Calculated properties

formula & symmetry & theory & remark & result \\
\hline
LaHfFe10 & Pmmm & DFT (r2SCAN) & - & cell volume (12 atoms) 175.9 Å³ \\
VMo₂GeSi₅ & No. 107 & PW91 & - & cell volume 247.3 Å³; number of formula units Z 2 \\
AlB₃N₂P₂ & No. 44 & GFN1-xTB (tight binding) & doubtful: it relaxed to a cell whose proportions differ from the given one's by over 8% & cell volume (Z = 2) 214.8 Å³ \\
Sr₈Ag₂Ge & No. 8 & DFT (r2SCAN) & - & cell volume 925.1 Å³; number of atoms in the cell 22; volume per atom 42.05 Å³ \\